Simulation summary

crystal & symmetry & method & remark & net moment [μB/formula unit] \\
\hline
Ba2 Cu4 O8 Yb1 & Cmmm & r²SCAN & - & 0.00 \\
Cr1 Li1 O4 Ta1 & Imma & r²SCAN & - & 0.00 \\
Eu2W3O12 & C2/c & GGA-PBEsol & - & 12.00 \\
Fe1 Mn1 Pd6 & Fm-3m & GGA-PBE & another spin order may be lower & 9.10 \\
Li4 O1 Sr1 & Pmmm & r²SCAN & - & 0.00 \\
Bi1 In1 S2 Se1 & P21/m & HSE & - & 0.00 \\
Nb1 O4 Zr1 & P21/c & r²SCAN & - & 0.00 \\
Ag2 Si2 U1 & I4/mmm & GGA-PBEsol & another spin order may be lower & 2.59 \\
Cl6 Cr1 K1 Mn1 & P-31c & r2SCAN+U+rVV10 & - & 8.00 \\
Ag1 Ni1 Pt5 & R3m & GGA-PBEsol & another spin order may be lower & 1.18 \\
Nd1 Sb5 Sn4 & R-3m & r2SCAN+rVV10 & 4f moments left out & 0.00 \\
Ba4 Hf1 S1 Sb2 Se2 & R3m & HSE & - & 0.00 \\
melilite-type Ca2ZnGe2O7 & - & r²SCAN & - & 0.00 \\
O48 Rh16 Ta1 W7 & Fmmm & r²SCAN & - & 0.00 \\
Eu1 Mg4 Sb4 Sr1 & P2/m & GGA-PBEsol & another spin order may be lower & 7.0 \\
Co1 Cu1 Nb2 & P4/mmm & GGA-PBE & another spin order may be lower & 1.72 \\
Fe3 Mn1 Ni1 Pd3 & Pmm2 & MS-PBEl & another spin order may be lower & 14.84 \\
La1 Pr1 Sn6 & P4/mmm & r²SCAN & 4f moments left out & 0.00 \\
VFeCoGe & P4mm & r²SCAN & another spin order may be lower & 2.07 \\
BeGa2GeN4 & Pc & r²SCAN & - & 0.00 \\
RuIr3Co & C2/m & HSE & - & 2.66 \\
Fe1 K1 Li2 O4 & I-42m & GGA-PBE & - & 3.00 \\
MnTaS4 & P2/m & r2SCAN+rVV10 & - & 3.86 \\
Ge3 La2 Ni4 Zn1 & P4mm & r²SCAN & the magnetic order is undecided & 0.94 \\